{"formula": "Be2Sn2AsP3", "sg": "C2", "xc": "HSEsol", "cell volume [Å³]": 317.9, "number of atoms in the cell": 16}
{"formula": "K2WO4 (potassium tungstate)", "sg": "C2/m", "xc": "r2SCAN", "cell volume [Å³]": 511.3, "number of atoms in the cell": 28, "volume per atom [Å³]": 18.26}
{"formula": "VGe2 (vanadium digermanide)", "sg": "P6222", "xc": "PBEsol", "cell volume [Å³]": 127.9, "number of formula units Z": 3, "volume per atom [Å³]": 14.21}
{"formula": "CuAu-I ordered InGaAs2", "xc": "PET-MAD-S 1.6 (machine-learned potential)", "cell volume [Å³]": 102.3, "number of atoms in the cell": 4, "volume per atom [Å³]": 25.57}
{"formula": "Cs2BaMgI2Br4", "sg": "I4/mmm", "xc": "PBEsol", "cell volume [Å³]": 813.5, "number of formula units Z": 2}
{"formula": "Zr4PdCu3", "sg": "Pmm2", "xc": "r2SCAN", "cell volume (Z = 1) [Å³]": 143.4}
{"formula": "K2AuCuSe2", "sg": "C2/m", "xc": "PBEsol", "cell volume [Å³]": 368.7, "number of atoms in the cell": 12}
{"formula": "Y2Pd3CuGa4", "sg": "P-4m2", "xc": "r2SCAN", "cell volume [Å³]": 180.6, "number of formula units Z": 1}
{"formula": "Gd3In3Si", "sg": "Imm2", "xc": "r2SCAN", "cell volume [Å³]": 366.6, "number of atoms in the cell": 14}
{"formula": "Ti3Pt3PbSi2", "sg": "Imm2", "xc": "PBEsol", "cell volume [Å³]": 320.7, "number of formula units Z": 2}
{"formula": "Sr5CaAg4Li2", "sg": "C2/m", "xc": "LDA", "cell volume [Å³]": 655.9, "number of atoms in the cell": 24}
{"formula": "Cd5S3Se2", "sg": "I-4m2", "xc": "AM05", "cell volume [Å³]": 527.9, "number of formula units Z": 2, "volume per atom [Å³]": 26.40}
{"formula": "TaTiW2", "sg": "Pmmm", "xc": "SevenNet-0 (machine-learned potential)", "cell volume (Z = 1) [Å³]": 66.48}
{"formula": "Na2NiTiO4", "sg": "P2/c", "xc": "r²SCAN+U", "cell volume [Å³]": 167.2, "number of atoms in the cell": 16, "volume per atom [Å³]": 10.45}
{"formula": "Rb4Ba5W7O28", "sg": "P2", "xc": "r2SCAN", "cell volume [Å³]": 825.9, "number of formula units Z": 1, "volume per atom [Å³]": 18.77}
{"formula": "ZrNF", "sg": "R-3m", "xc": "r2SCAN", "cell volume (hexagonal axes, 18 atoms) [Å³]": 212.2}